A15 SnMo<sub>3</sub> in Pm-3n by hybrid DFT (HSE06) => unit cell volume 130.0 Å³, number of atoms in the cell 8
TlSrBa<sub>2</sub>O in P4/mmm by DFT (r2SCAN) => unit cell volume 157.7 Å³, number of atoms in the cell 5, volume per atom 31.55 Å³
GeSeCl<sub>2</sub> in Pnna by r²SCAN+rVV10 => unit cell volume (Z = 4) 458.1 Å³
Sn<sub>7</sub>Si<sub>4</sub>C<sub>3</sub> in R3m by DFT (r2SCAN) => unit cell volume (hexagonal axes) 927.6 Å³, number of atoms in the cell 42